Calculated properties

YWSbO₇ [P1̄] by r2SCAN+rVV10 => net moment per formula unit 0.00 μB
La2Fe3B5 [C2] by DFT (r2SCAN) => total spin moment 0.00 μB per formula unit
FeNiF₆ [R3̄] by rMS-RPBEl (remark: other calculations of this phase find no net moment) => net magnetic moment 2.0 μB/formula unit
MgCdCo2Te4 [I-4m2] by DFT-PBEsol (remark: another spin order may be lower) => net magnetic moment 0.97 μB per formula unit
PO₂ [Cmce] by r2SCAN+rVV10 => magnetic moment 0.00 μB/formula unit
Fe₂RuGa [F4̄3m] by DFT (r2SCAN) => total magnetic moment 5.98 μB/formula unit
HfVNb₂N₄ [P2/m] by DFT-PBEsol (remark: another spin order may be lower) => total spin moment per formula unit 0.52 μB
MoSbF₆ [P3̄] by hybrid DFT (HSE06) (remark: not the ground state; doubtful: the cells may be in different spin or electronic states, so their differences needn't come from the stated change) => net moment 2.34 μB/formula unit
Zr₄W₃ [P6/mmm] by DFT-PBE => total spin moment per formula unit 0.00 μB
Sn₂IF₃ [Cmcm] by DFT (r2SCAN) => net magnetic moment per f.u. 0.00 μ_B
InZr4N3 [P63/mmc] by DFT-PBEsol => magnetic moment 0.00 μB per formula unit
La₂W₃O₁₂ (lanthanum(III) tungstate) [C2/c] by hybrid DFT (HSE06) => total spin moment 0.00 μB per formula unit
tetragonal SFMO [I4/m] by DFT-PBEsol => net moment per formula unit 4.0 μB
Cs₂LiAsO₄ [Cmc2₁] by r2SCAN+rVV10 => total magnetization 0.00 μB per formula unit
CaGaSi [I41md] by DFT (r2SCAN) => magnetic moment per formula unit 0.00 μB
DySF (dysprosium fluorosulfide) [Pnma] by DFT-PBE (remark: 4f moments left out) => magnetic moment 0.00 μB per formula unit
LaCrCl₆ [Fm3̄m] by DFT (r2SCAN) (remark: another spin order may be lower) => net magnetic moment 3.00 μB/formula unit
NaLi3Mn2Br4Cl4 [Pm] by DFT (LDA) (remark: another spin order may be lower) => total magnetization 10.00 μB per formula unit
Gd(SeO₃)F [P2₁/m] by DFT (r2SCAN) => magnetic moment 7.00 μB/formula unit
Nb7Ga [Im-3m] by DFT (r2SCAN) => magnetic moment per formula unit 0.00 μB
VFeH [Pmma] by DFT (r2SCAN) => net magnetic moment 0.00 μB/formula unit
VMoSb₄ [Cm] by DFT (r2SCAN) => net magnetic moment per f.u. 0.00 μ_B
η-Nb₃Fe₃N [Fd3̄m] by r2SCAN+rVV10 => net moment 7.0 μB/formula unit
YB3C3 [R-3c] by DFT (r2SCAN) => net moment per formula unit 0.00 μB
SrZrO3 [Pnma] by DFT (r2SCAN) => net magnetic moment 0.00 μB/formula unit
CaGdO₂ [R3̄m] by DFT (r2SCAN) => magnetic moment 0.00 μB/formula unit
MnPd₂ [Immm] by hybrid DFT (HSE06) (remark: not the ground state) => total spin moment per formula unit 4.85 μB
Zr2MnB4 [Immm] by r2SCAN+rVV10 (remark: another spin order may be lower) => total magnetic moment 2.60 μB per formula unit
CsCoO₂ [I4̄2d] by hybrid DFT (HSE06) => net moment 0.00 μB/formula unit
Ca2Si3S [R-3m] by DFT (r2SCAN) => total spin moment 0.00 μB/formula unit
LaIr₂Ge₂ [P4/nmm] by DFT (r2SCAN) => total spin moment per formula unit 0.00 μB
CaCoSn [P4/nmm] by HISS (remark: other calculations of this phase find no net moment) => net magnetic moment 1.95 μB per formula unit